r2SCAN+D3(BJ) predicts that SiN2 (Pa-3) (+0.5% uniaxial strain along [110]) has a lowest Γ-point phonon frequency excluding acoustic modes (imaginary reported as negative) of 419.1 1/cm, a one-third of the trace of the high-frequency dielectric tensor of 5.190 and a direction-averaged n(0) of 2.278.

rev-vdW-DF2 predicts that hexagonal TiO2 (titanium(IV) oxide) (P6222) has a m_e* of 1.18 m_0. When TiO2 (anatase, I41/amd) is measured, the electron mass is 1 m_e (approximate).

revTPSS predicts that tetragonal Al4Pd3AgCa2 (P-4m2) (keeping the Sr2AgPd3Al4 lattice) has a N(E) within ~0.2 eV of E_F of 0.506 states/eV per atom.

rev-vdW-DF2 gives orthorhombic Mo4WTa (Cmmm) a N(E) within ~0.2 eV of E_F of 0.496 states/eV per atom.

r2SCAN+rVV10 gives tetragonal AlHg2AgTe4 (I-42m) (at 300 kelvin) an ω at 50% κ_ph accumulation (100 nm grains) of 25 1/cm and an ω at 90% κ_ph accumulation (100 nm grains) of 73 1/cm.

PBEsol gives cubic InFe2Re (Fm-3m) a single-crystal elastic constant C12 of 194.6 GPa, a single-crystal elastic constant C44 of 82.92 GPa, a Poisson's ratio (Hill) of 0.395, a polycrystalline longitudinal sound velocity of 4.601 km s⁻¹, a polycrystalline transverse sound velocity of 1.919 km s⁻¹ and an elastic Debye temperature θ_D of 272.0 K.

r2SCAN predicts that rhombohedral Cd6MgS7 (R3m) ((0001) plane strained biaxially by +0.75%) has a mean atomic volume of 25.2 Å^3/atom.

GFN1-xTB (tight binding) gives orthorhombic W3S8O (Cmmm) (at 4 gigapascals) (remark: without LO-TO splitting) a highest phonon wavenumber at q = 0 (without LO–TO splitting) of 652 1/cm.